DFT results

ordered BaSe1.5S0.5 [P1, No. 1]; HSE06 with spin–orbit coupling; S (undoped, highest-σ direction, 900 K) -863 μV K⁻¹; Seebeck coefficient S of the undoped material at 900 K along the axis of second-highest conductivity 296 μV K⁻¹; thermoelectric power of the undoped crystal along its least conducting principal axis at 900 K 347 μV K⁻¹
As2Ba2Mg2O [C2/m, No. 12]; r2SCAN with spin–orbit coupling; S (undoped, highest-σ direction, 900 K) -470 μV K⁻¹; Seebeck coefficient S of the undoped material at 900 K along the axis of second-highest conductivity -592 μV K⁻¹; thermoelectric power of the undoped crystal along its least conducting principal axis at 900 K -589 μV K⁻¹
BiRuSe [P21/c, No. 14]; HSE06 with spin–orbit coupling; S (undoped, highest-σ direction, 600 K) 1 μV K⁻¹; S (undoped, highest-σ direction, 900 K) -213 μV K⁻¹; Seebeck coefficient S of the undoped material at 600 K along the axis of second-highest conductivity -222 μV K⁻¹; Seebeck coefficient S of the undoped material at 900 K along the axis of second-highest conductivity -40 μV K⁻¹; thermoelectric power of the undoped crystal along its least conducting principal axis at 600 K 372 μV K⁻¹; thermoelectric power of the undoped crystal along its least conducting principal axis at 900 K 190 μV K⁻¹
Te3Tl2 [C2/c, No. 15]; HSE06 with spin–orbit coupling; S (undoped, 600 K) -292 μV K⁻¹; S (undoped, 900 K) -250 μV K⁻¹